Simulation summary

| Crystal | Symmetry | Functional | Rubidium phonon band centre [cm^-1] | Neptunium phonon band centre [cm^-1] | Oxygen phonon band centre [cm^-1] | Hydrogen phonon band centre [cm^-1] |
|---|---|---|---|---|---|---|
| Rb3NpO4(OH)2·3H2O | C2/c | r²SCAN | 75 | 157 | 359 | 1669 |